With MACE-MPA-0 (machine-learned potential), we obtain for Li₂RhAl [F4̄3m, #216] a conventional cell volume of 217.2 Å³ and a number of formula units Z of 4. With DFT-PBEsol, we obtain for CaAuP [P63/mmc] a volume of the conventional unit cell of 121.5 Å³ and a number of formula units Z of 2. Calculations on Ga₅AlN₆ [C222, #21] with r2SCAN0 yield a unit-cell volume (Z = 2) of 264.5 Å³ and a volume per atom of 11.02 Å³. With r2SCAN+rVV10, we obtain for TiPdNiAu [I4̄m2, #119] a cell volume of 113.6 Å³ and a number of atoms in the cell of 8. With DFT (r2SCAN), we obtain for CeNiP2 [Pmm2] a unit cell volume of 205.2 Å³ and a number of atoms in the cell of 12. Calculations on Zn2STe [P3m1] with DFT (r2SCAN) yield a unit cell volume of 287.2 Å³ and a number of atoms in the cell of 12. With DFT-PBEsol, we obtain for TiCrB₄ [P6/mmm, #191] a volume of the unit cell (12 atoms) of 94.03 Å³. Calculations on lead monosulfide [P6₃/mmc, #194] with DFT-PBEsol yield a volume of the conventional unit cell (Z = 2) of 104.2 Å³ and a volume per atom of 26.05 Å³. Calculations on BiMoN3 [Cmcm] with DFT (r2SCAN) yield a volume of the conventional unit cell of 291.7 Å³, a number of atoms in the cell of 20 and a volume per atom of 14.59 Å³. Calculations on YCuZn [Imm2, #44] with DFT (r2SCAN) yield a cell volume V of 223.6 Å³ and a number of formula units Z of 4. Calculations on Co2InAlO6 [P21/c] with r2SCAN+U yield a unit-cell volume of 750.4 Å³ and a number of formula units Z of 8. Calculations on Cs2Cd3Se4 [Ibam] with hybrid DFT (HSE06) yield a conventional cell volume (36 atoms) of 1210 Å³.